Calculated properties

Task: estimate the r2SCAN+rVV10 with HSE06 band edges result for a bilayer with SrFI on top of phosphorene.
Answer: electron barrier from the lower sheet into the upper 2.03 eV

Task: estimate the r2SCAN+rVV10 with HSE06 band edges result for a bilayer with WSi2N4 on top of In2Se3-tet.
Answer: electron barrier from the lower sheet into the upper 1.02 eV

Q: What does r2SCAN+rVV10 with HSE06 band edges give for a bilayer with tungsten diselenide on top of bismuth oxybromide?
A: The electron barrier from the lower sheet into the upper is 1.33 eV.

Q: What does r2SCAN+rVV10 with HSE06 band edges give for a bilayer with aluminum oxychloride on top of palladium diselenide?
A: The electron barrier from the lower sheet into the upper is 2.31 eV.

Q: What does r2SCAN+rVV10 with HSE06 band edges give for WSSe on PtSeTe?
A: The electron barrier from the lower sheet into the upper is 0.388 eV.

Task: estimate the r2SCAN+rVV10 with HSE06 band edges result for a bilayer with germanium diiodide on top of lead iodide.
Answer: electron barrier from the lower sheet into the upper 0.657 eV

Task: estimate the r2SCAN+rVV10 with HSE06 band edges result for a bilayer with W0.25Mo0.75Se2 on top of HfSeS.
Answer: electron barrier from the lower sheet into the upper 0.949 eV

Q: What does r2SCAN+rVV10 with HSE06 band edges give for a bilayer with zirconium diselenide on top of tungsten disulfide?
A: The electron barrier from the lower sheet into the upper is -1.086 eV.